First-principles data

Crystal & Space group & Method & Result \\
\hline
PdYBaTe$_3$ & #63 & r2SCAN+rVV10 & N(E$_F$) 0.53 per eV per atom \\
Ga$_4$InP$_2$As$_3$ & #44 & GFN1-xTB (tight binding) & V/N 23.6 Å^3/atom \\
CrMo$_4$W$_7$ & #1 & DFT-r2SCAN & average W Bader charge -0.12 e; average Mo Bader charge 0.11 e; average Cr Bader charge 0.41 e \\
ZrTe$_4$ & #124 & r2SCAN+rVV10 & ratio of absorption cross-section to particle volume for a small sphere suspended in water at wavelengths of 400 to 700 nm 9.2 μm²/μm³; ratio of absorption cross-section to particle volume for a small sphere suspended in water at wavelengths of 700 to 1350 nm 5.4 μm²/μm³ \\